{"formula": "monoclinic FeGe4In2Ir3Sr", "sg": "Cm, monoclinic", "xc": "r2SCAN", "total magnetic moment per formula unit [μB]": 0.00}
{"formula": "orthorhombic FePTa", "sg": "Pnma, orthorhombic", "xc": "r2SCAN", "total magnetic moment per formula unit [μB]": 0.00}
{"formula": "CuMg30GaTi8N32", "sg": "P1", "xc": "r2SCANh", "total magnetic moment per formula unit [μB]": 0.00}
{"formula": "orthorhombic AuF4Ni", "sg": "Cmmm, orthorhombic", "xc": "r2SCAN", "remark": "another spin order may be lower", "total magnetic moment per formula unit [μB]": 1.00}
{"formula": "perovskite F3MnNa", "xc": "revTPSS", "remark": "in its own antiferromagnetic order", "total magnetic moment per formula unit [μB]": 0.00}
{"formula": "tetragonal Fe3Pd3Pt2", "sg": "P-4m2, tetragonal", "xc": "r2SCAN", "remark": "another spin order may be lower", "total magnetic moment per formula unit [μB]": 11.36}
{"formula": "trigonal Al2MnPd9", "sg": "P-3m1, trigonal", "xc": "PBEsol", "remark": "another spin order may be lower", "total magnetic moment per formula unit [μB]": 4.03}
{"formula": "cubic Ga3Pt12Zn", "sg": "Im-3m, cubic", "xc": "PBEsol", "total magnetic moment per formula unit [μB]": 0.00}
{"formula": "HfTa2C2", "sg": "Immm", "xc": "PBEsol", "total magnetic moment per formula unit [μB]": 0.00}
{"formula": "orthorhombic AgF6H4NZn2", "sg": "Pmn2_1, orthorhombic", "xc": "r2SCAN", "total magnetic moment per formula unit [μB]": 0.00}
{"formula": "RaMg2Pt", "sg": "Cmcm", "xc": "r2SCAN+rVV10", "total magnetic moment per formula unit [μB]": 0.00}
{"formula": "monoclinic AlGeO3", "sg": "C2/m, monoclinic", "xc": "r2SCAN0", "total magnetic moment per formula unit [μB]": 0.00}
{"formula": "triclinic Ag2Al2Be3MgTe8", "sg": "P1, triclinic", "xc": "r2SCAN+rVV10", "total magnetic moment per formula unit [μB]": 0.00}
{"formula": "trigonal AlO6RuSr", "sg": "P312, trigonal", "xc": "HSE06", "remark": "other calculations of this phase find no net moment", "total magnetic moment per formula unit [μB]": 1.00}
{"formula": "tetragonal AuFePt6", "sg": "I4/mmm, tetragonal", "xc": "BEEF-vdW", "total magnetic moment per formula unit [μB]": 0.00}
{"formula": "monoclinic CdI4V", "sg": "C2/m, monoclinic", "xc": "vdW-DF2", "remark": "other calculations of this phase find no net moment", "total magnetic moment per formula unit [μB]": 3.0}
{"formula": "FeCo4Pt6Ni", "sg": "Pmm2", "xc": "HSE06", "remark": "doubtful: the cell isn't fully relaxed; another spin order may be lower", "total magnetic moment per formula unit [μB]": 16.07}
{"formula": "L12 GeNi3", "xc": "r2SCAN", "remark": "the magnetic order is undecided", "total magnetic moment per formula unit [μB]": 0.1}
{"formula": "tetragonal Ag2BaCuF8", "sg": "I-4, tetragonal", "xc": "LDA", "total magnetic moment per formula unit [μB]": 0.85}
{"formula": "Fe2Co4InSi", "sg": "R-3m", "xc": "PBEsol", "remark": "another spin order may be lower", "total magnetic moment per formula unit [μB]": 10.75}
{"formula": "LiFePO4", "sg": "Pnma", "xc": "PBE0", "remark": "in its own antiferromagnetic order", "total magnetic moment per formula unit [μB]": 0.00}
{"formula": "orthorhombic O6Sn2Zr", "sg": "Pbcn, orthorhombic", "xc": "r2SCAN", "total magnetic moment per formula unit [μB]": 0.00}
{"formula": "K3NiO2", "sg": "P41212", "xc": "r2SCAN", "total magnetic moment per formula unit [μB]": 1.00}
{"formula": "KNaO2", "sg": "P63/mmc", "xc": "r2SCAN", "total magnetic moment per formula unit [μB]": 0.00}